Computed values

Ni3Be2Zn2 [I4/mmm]
functional: r2SCAN, for its lowest face
γs: 1.04 J/m^2
electron work function: 4.29 eV

EuB2O4 [Pbcn]
functional: r2SCAN, for its lowest face
γs: 0.36 J/m^2
ionization potential of the surface: 1.58 eV